O4 Ti1 V2 in P-1 by r2SCAN+U+rVV10 => net moment m per formula unit 0.00 μB
Ac3 Fe4 La1 O12 in P4_2/nmc by DFT-HSE06 => magnetic moment per formula unit 0.00 μB
Mn1 S2 in R-3m by rev-vdW-DF2 (remark: other calculations of this phase find no net moment) => net moment 2.80 μB/formula unit
I4 Pd1 Te1 in P2_1/c by optB86b-vdW => net magnetic moment 0.00 μB per formula unit
C1 N2 Ta3 in P-62m by r2SCAN+rVV10 => net moment per formula unit 0.00 μB
I2 Sr2 Te1 in R-3m by r2SCAN+rVV10 => magnetic moment 0.00 μB/formula unit
Co1 Mn2 Sn1 in F-43m by DFT-r2SCAN (remark: other calculations of this phase find no net moment) => total magnetic moment per formula unit 9.00 μB
Al1 K1 Si1 in P6_3/mmc by DFT-r2SCAN => magnetic moment 0.00 μB/formula unit
Bi1 Br1 Ca1 O2 in P2_1/m by DFT-HSE06 => magnetic moment per formula unit 0.00 μB
C1 Cr1 Fe2 Sc1 in P4/mmm by DFT-HSE06 (remark: another spin order may be lower) => total magnetic moment 6.16 μB/formula unit
YbAgGe in P-62m by AM05 => net magnetic moment 0.00 μB/formula unit
Ni1 Sn1 Th1 in Pnma by DFT-r2SCAN => net moment m per formula unit 0.00 μB